DFT results

With r2SCAN, we obtain for PuS (R-3m, No. 166) (remark: metallic, and in good metals electrons carry most of the heat) a Pugh's ratio B/G of 1.38, a P-wave velocity V_P of 3.83 km/s, a v_t of 2.32 km/s, a Debye velocity of 2.57 km/s, a Debye temperature T_D of 272 K and a κ_L,min of 0.60 W/mK.
With r2SCAN, we obtain for IrZn2 (Cmcm, No. 63) (remark: metallic, and in good metals electrons carry most of the heat) a Pugh's ratio B/G of 2.47, a P-wave velocity V_P of 4.63 km/s, a v_t of 2.37 km/s, a Debye velocity of 2.66 km/s, a Debye temperature T_D of 332 K and a κ_L,min of 0.91 W/mK.
Calculations on SrZrO2S (P4mm, No. 99) with r2SCAN yield a Pugh's ratio B/G of 2.24, a P-wave velocity V_P of 5.89 km/s, a v_t of 3.12 km/s, a Debye velocity of 3.48 km/s, a Debye temperature T_D of 392 K and a κ_L,min of 0.96 W/mK.
With r2SCAN, we obtain for SrCa2Sc6O12 (P-3, No. 147) a Pugh's ratio B/G of 1.85, a P-wave velocity V_P of 8.15 km/s, a v_t of 4.57 km/s, a Debye velocity of 5.09 km/s, a Debye temperature T_D of 659 K and a κ_L,min of 1.8 W/mK.
Calculations on Y6FeGa2 (P-62m, No. 189) with r2SCAN (remark: metallic, and in good metals electrons carry most of the heat) yield a Pugh's ratio B/G of 2.07, a P-wave velocity V_P of 4.24 km/s, a v_t of 2.30 km/s, a Debye velocity of 2.56 km/s, a Debye temperature T_D of 258 K and a κ_L,min of 0.56 W/mK.
With r2SCAN, we obtain for Mg6RhPd2 (P-3m1, No. 164) (remark: metallic, and in good metals electrons carry most of the heat) a Pugh's ratio B/G of 2.79, a P-wave velocity V_P of 4.73 km/s, a v_t of 2.33 km/s, a Debye velocity of 2.62 km/s, a Debye temperature T_D of 302 K and a κ_L,min of 0.79 W/mK.
With r2SCAN, we obtain for Sc3Rh5 (Cmmm, No. 65) (remark: metallic, and in good metals electrons carry most of the heat) a Pugh's ratio B/G of 2.75, a P-wave velocity V_P of 5.40 km/s, a v_t of 2.67 km/s, a Debye velocity of 3.00 km/s, a Debye temperature T_D of 357 K and a κ_L,min of 0.96 W/mK.
Calculations on YGe2 (Cmmm) with r2SCAN (remark: metallic, and in good metals electrons carry most of the heat) yield a Pugh's ratio B/G of 1.84, a P-wave velocity V_P of 4.72 km/s, a v_t of 2.65 km/s, a Debye velocity of 2.94 km/s, a Debye temperature T_D of 315 K and a κ_L,min of 0.72 W/mK.